Simulation summary

CrVS3 [P21/m] / r2SCAN / mean electron mass: 1.30 electron masses